Calculated properties

Within HSE12, a sheet of monoclinic Pt3TeS2Se3 in Cm, No. 8 (N = 2 layers) (remark: doubtful) is found to have an E_vac − E_VBM of 5.26 eV.